Simulation summary

According to r2SCAN+rVV10, Br<sub>5</sub>H<sub>4</sub>In<sub>4</sub>N [Cmm2] has a calculated band gap of 1.58 eV.
At the HSE level, AuBaGaNi [R3m] shows a lowest q = 0 optical phonon frequency ν<sub>opt</sub> (minus sign if imaginary) of 29.33 cm⁻¹.